Calculated properties

Formula	Space group	Method	Al rms displacement from equilibrium along a, ⟨u_a²⟩^(1/2), at 298 K [angstrom]	r.m.s. amplitude of vibration of aluminum parallel to the b axis at 298 K [angstrom]	r.m.s. amplitude of thermal vibration of Al along the c-axis at T = 298 K [angstrom]	O rms displacement from equilibrium along a, ⟨u_a²⟩^(1/2), at 298 K [angstrom]	r.m.s. amplitude of vibration of oxygen parallel to the b axis at 298 K [angstrom]	r.m.s. amplitude of thermal vibration of O along the c-axis at T = 298 K [angstrom]
Sr₂CaAlO₄F	#69	r²SCAN	0.070	0.068	0.057	0.102	0.103	0.086